Calculated properties

Compound; Symmetry; Functional; Result
Ti7Nb2Si2C8; P-3m1; DFT (r2SCAN); cell volume V (Z = 1) 214.7 Å³
NaHf4N5; Immm; DFT (r2SCAN); unit cell volume (20 atoms) 233.6 Å³
Na2PtSe2; Cmc2_1; DFT (r2SCAN); "unit cell volume (Z = 4) 450.6 Å³; volume per atom 22.53 Å³"
YCuOS; Pmm2; DFT (PBEsol); "volume of the unit cell 66.25 Å³; number of formula units Z 1"